| compound | symmetry | system | method | remark | result |
|---|---|---|---|---|---|
| orthorhombic Cs2VI5 | Fmm2, No. 42 | - | HSE06 hybrid DFT | - | largest unsigned sphere-projected magnetic moment among vanadium sites 1.94 Bohr magnetons |
| Mn2Pt6B | Fm-3m | - | r2SCAN meta-GGA | - | volume-normalized absorption cross section of a small nanosphere in water (400–700 nm) 14 μm²/μm³; volume-normalized absorption cross section of a small nanosphere in water (700–1350 nm) 3.9 μm²/μm³ |
| cubic Fe3Co5 | Im-3m, No. 229 | - | r2SCAN meta-GGA | - | Fe-3d N(EF) per eV per Fe atom 0.44; Co-3d N(EF) per eV per Co atom 0.50 |
| HgZnSi2As4 | I-4 | - | r²SCAN+rVV10 | - | shear elastic modulus 41 GPa; Young's modulus 105 GPa |
| hexagonal W2MoCrN4 | P-6, No. 174 | - | BEEF-vdW | - | magnetization M 0.11 Bohr magnetons per atom |
| monoclinic Sr2(CN2)Cl2 | C2/m, No. 12 | - | HSE06 hybrid DFT | - | electronic dielectric constant 2.90; refr. index 1.70; optical anisotropy Δn 0.204; normal-incidence reflectance below the band gap 0.068; electronic contribution to the polarizability 13.8 Å³ per formula unit |
| tetragonal CaZn2SnSi | I-4m2, No. 119 | - | HSE06 hybrid DFT | - | density of states within about 0.2 eV of the Fermi energy 0.113 states/eV per atom |
| monoclinic InAl2As3 | Cc, No. 9 | - | r²SCAN+rVV10 and r²SCAN | - | hole polaron coupling constant (Froehlich alpha) 0.322; binding energy E_pol of a hole polaron 12 meV; effective LO phonon energy ħω_LO 37 meV |
| TaRh3 | - | (0001) film, about 11 Å thick, with Ni for the outermost Rh | HSE06 hybrid DFT | - | vacuum work function 4.76 eV |
| monoclinic MoO3 (molybdenum trioxide) | Pc, No. 7 | - | r²SCAN+rVV10 | - | me* (DOS) 5.8 m0; NC (300 K) 3.5e+20 cm⁻³; energy of the next conduction band above the lowest one 0.02 eV; effective mass (holes) 3.9 m0; density of states effective mass of holes 4.7 m0; valence-band effective DOS at 300 K 2.5e+20 cm⁻³ |
| LBO (lithium triborate) | - | - | r2SCAN meta-GGA | signs depend on the cell's orientation | linear electro-optic coefficient r42 0.46 pm/V; linear electro-optic coefficient r51 -0.26 pm/V; linear electro-optic coefficient r23 0.25 pm/V; linear electro-optic coefficient r33 0.20 pm/V; linear electro-optic coefficient r13 -0.06 pm/V |
| orthorhombic NaGaPH | Cmc21, No. 36 | - | HSE06 hybrid DFT | - | computed band gap 2.80 eV |
| rhombohedral chromium(III) selenide | - | - | r2SCAN meta-GGA | without LO-TO splitting | maximum zone-center phonon frequency (no LO-TO splitting) 287 cm^-1 |
| monoclinic RhF4 (rhodium tetrafluoride) | P21/c, No. 14 | - | r²SCAN+rVV10 | - | mean atoms-in-molecules (AIM) charge on Rh 2.01 e; mean atoms-in-molecules (AIM) charge on F -0.50 e |
| V2HfMoO8 | Cmm2 | (100) surface, 9.8 Å film | v2-sregTM | - | magnetization M 0.17 Bohr magnetons per atom |
| Ca2YRuO6 | Pc | - | r2SCAN meta-GGA | - | shear elastic modulus 66.0 GPa; Young's modulus 172 GPa; Poisson's ratio (μ) 0.30; calculated density 4.82 g/cm³; bulk modulus (K) 143 GPa; elastic anisotropy index Aᵁ 0.36 |
| AgZn7Al12 | R-3 | - | r2SCAN meta-GGA | - | interband imaginary permittivity ε″ at 0.5 eV 322; interband imaginary permittivity ε″ at 0.75 eV 183; interband imaginary permittivity ε″ at 1 eV 100; interband imaginary permittivity ε″ at 1.25 eV 60; interband imaginary permittivity ε″ at 1.5 eV 39; interband imaginary permittivity ε″ at 2 eV 18 |
| orthorhombic Sr2GaAlSe5 | Cmc21, No. 36 | F_Se center, 4a position (0, 0.28, 0.02), optimal growth conditions for forming this defect | r²SCAN+rVV10 with HSE06 band edges | - | ΔEf(q = +1) with the Fermi energy at the VBM -0.37 eV; ΔEf(q = 0) with the Fermi energy at the VBM 1.87 eV; ΔEf(q = -1) with the Fermi energy at the VBM 4.67 eV |
| monoclinic NaCeP2Se6 | P21/c, No. 14 | - | revPBE | - | heat of formation -0.73 eV per atom |
| double perovskite Ba2MnMoO6 | - | (110) facet, outermost layer 2 O, subsurface Ba2MnMoO2 | r²SCAN+U | - | local magnetic moment of the topmost Mn atoms 3.93 Bohr magnetons |
| orthorhombic Tl2CdCl4 | Pbam, No. 55 | - | r²SCAN+rVV10 | - | Pugh's ratio B/G 2.17; longitudinal wave velocity 2.55 km/s; shear wave velocity 1.36 km/s; average speed of sound 1.52 km/s; Debye temperature θD 149 K; κL,min 0.32 W/m-K |
| Zr2Pd2Cu2GaAl | P-4m2 | neutral Pd-on-Cu antisite, 32-atom cell | DFT (PBEsol) | - | density of states within about 0.4 eV of the Fermi energy 0.439 states/eV per atom |
| Li6NBr2Cl | I4/m | - | r2SCAN meta-GGA | - | N 2p orbital occupancy per atom 5.1; mean energy of the filled nitrogen 2p states measured from the valence band edge -0.19 eV; Br 4p orbital occupancy per atom 5.7; mean energy of the filled bromine 4p states measured from the valence band edge -3.71 eV; Cl 3p orbital occupancy per atom 5.7; mean energy of the filled chlorine 3p states measured from the valence band edge -4.72 eV |
| hexagonal BaRh2Al9 | P6/mmm, No. 191 | - | r2SCAN meta-GGA | - | shear elastic modulus 60.6 GPa; Young's modulus 148 GPa; Poisson's ratio (μ) 0.22; calculated density 4.24 g/cm³; bulk modulus (K) 88.4 GPa; elastic anisotropy index Aᵁ 0.12 |